Simulation summary

Task: estimate the r²SCAN+rVV10 shifted to the HSE06 gap result for KGaThBr6 [P-31c].
Answer: refractive index at long wavelengths 1.84, electronic permittivity 3.37, refractive index at 589 nm 1.89, birefringence at long wavelengths 0.057, birefringence at 589 nm 0.068 and Abbe number 24

Q: What does r²SCAN+rVV10 give for Ni3P2Se8 [P-3m1]?
A: The isochoric specific heat at 298 K is 0.340 J/(g K).

Q: What does r²SCAN give for the LaNi4Si(110) surface [Cmmm] (terminated by LaNi over Ni)?
A: The work function is 3.05 eV.

Q: What does r²SCAN give for HfFeIn5 [P4/mmm]?
A: The calculated band gap is 0.00 eV.

Task: estimate the r²SCAN+rVV10 result for the ScSe5(021) surface [Cmcm] (terminated by a half-occupied layer of Se over Se).
Answer: outer atoms move out from slab middle (Se) -0.28 Å

Task: estimate the r²SCAN result for the δ-WN(10-10) surface [P-6m2].
Answer: surface energy 1.54 J/m²

Task: estimate the r²SCAN result for Li3ErSb2 [P-3m1].
Answer: permittivity at 633 nm (ε1) 15 and permittivity at 633 nm (ε2) 16

Task: estimate the r²SCAN result for Cu2FeSe4 [Imma].
Answer: calculated band gap 0.00 eV

Q: What does r²SCAN+rVV10 give for Rb2K3S3 [I4/m]?
A: The hole mass (in the ab plane) is 9.4 m_e and the hole mass (along c) is 5.3 m_e.

Task: estimate the GGA-PBEsol result for Al2Rh [C2/m].
Answer: electron-phonon coupling constant λ 0.754 and electrons' mean free path at 300 K 5.066 nm

Task: estimate the r²SCAN with spin–orbit coupling result for Ag2GaSbS4 [Pmn21].
Answer: valence spin splitting 0.00 meV, valence spin splitting coefficient α 0.06 eV Å and conduction spin splitting 5 meV

Q: What does r²SCAN give for YSc2In [Immm]?
A: The nearest neighbours (Sc–In) is 3.06 Å and the nearest neighbours (Y–In) is 3.17 Å.

Task: estimate the r²SCAN+rVV10 with HSE06 band edges result for a film of P4/nmm BiOI(001) on I-42d AgAlTe2(103).
Answer: valence offset (film less substrate) -1.52 eV

Task: estimate the r²SCAN result for MoSn15Ge16Si31As [P1].
Answer: shear modulus 45 GPa and Young's modulus 113 GPa

Q: What does r²SCAN give for TaMo3 [Immm]?
A: The plasma energy (a) is 7.3 eV, the plasma energy (b) is 7.5 eV and the plasma energy (c) is 6.7 eV.

Q: What does r²SCAN with spin–orbit coupling give for electrons in MgZn2Se3 [Cc]?
A: The Seebeck coefficient at 300 K (doping 1e+18 per cm³) is -262 μV/K, the Seebeck coefficient at 300 K (doping 1e+19 per cm³) is -99 μV/K and the Seebeck coefficient at 300 K (doping 1e+20 per cm³) is -26 μV/K.

Q: What does GGA-PBEsol give for Ti3O [R32] (at 4 gigapascals)?
A: The calculated band gap is 0.00 eV.

Q: What does r²SCAN give for Rh2Zn3Pt3 [C222]?
A: The formation energy is -0.33 eV per atom.

Q: What does r²SCAN+rVV10 give for CaMnTe2 [P-3m1]?
A: The shear modulus is 27.2 GPa, the Young's modulus is 68.7 GPa, the Poisson ratio is 0.26, the density is 5.16 g/cm³, the hydrostatic bulk modulus is 48.3 GPa and the universal anisotropy index is 0.53.

Q: What does r²SCAN give for ZrMnRh2 [P4/mmm]?
A: The calculated band gap is 0.00 eV.

Task: estimate the r²SCAN result for Ba3SrBi2RhIrO10 [C2].
Answer: net magnetic moment 0.00 μB per atom

Q: What does HISS give for HfGe [Pnma]?
A: The density of states within about 0.4 eV of the Fermi level is 0.188 states/eV per atom.

Task: estimate the HSEsol+SOC result for HfAlS [P4/nmm].
Answer: calculated band gap 0.00 eV

Task: estimate the r²SCAN result for Ti6Co5Pt [Immm].
Answer: magnetisation 0.42 T and spin polarisation at Fermi level 63 %

Task: estimate the band alignment in G0W0 (on r²SCAN's bands) result for the ordered Ba0.25Sr0.75ZrO3(100) surface [I4mm] (remark: from the mean of two faces 1.4 eV apart; the crystal distorts in a learned potential).
Answer: surface ionisation energy by G0W0 6.04 eV and surface electron affinity by G0W0 at the most stable face 0.68 eV

Task: estimate the HSE result for a Li-on-Hg substitution in AgCuHgGeS4 [I-4].
Answer: transition level above valence band (0/-1) 0.04 eV and transition level below conduction band (0/-1) 0.99 eV

Q: What does r²SCAN give for GaZr4N2S [P-6m2]?
A: The width of hyperbolic range is 0.00 eV and the mean interband ε2 from 800 to 2500 nm is 36.

Task: estimate the r²SCAN+rVV10 result for Ba4AsSBr2 [P2/m].
Answer: formation energy -2.05 eV per atom

Q: What does HSE give for Ge_Ga at the ErAs(001)/GaAs(001) interface with As termination (2D concentration of 1.56×10¹⁴ atoms per cm²) (remark: a lone dopant may differ; an idealized interface; the same calculation in r2SCAN failed its lab check on Si and Ge)?
A: The energy relative to the main interface site (in place of Ga, in the interior of GaAs) is 1.09 eV, the energy relative to the main interface site (in place of Ga, in the fourth atomic layer of GaAs) is 0.23 eV and the energy relative to the main interface site (in place of Ga, in the second atomic layer of GaAs) is 0.00 eV.

Q: What does r²SCAN with spin–orbit coupling give for electron carriers in KB5O6(OH)4·2H2O [Aea2]?
A: The Seebeck coefficient at 600 K (doping 1e+18 per cm³) is -516 μV/K, the Seebeck coefficient at 600 K (doping 1e+19 per cm³) is -320 μV/K and the Seebeck coefficient at 600 K (doping 1e+20 per cm³) is -142 μV/K.

Q: What does HSE give for the BaSrSi(100) surface [Pnma] (terminated by Ba over Sr, from the bulk band edges) (remark: The ionisation energy lies outside the usual range, so it may be wrong)?
A: The surface ionization energy is 1.88 eV.

Task: estimate the r²SCAN+rVV10 result for Pm-3m PrMg(110)/R-3m MgAl2Se4(0001).
Answer: shortest distance across 3.12 Å and interface dipole 0.112 eV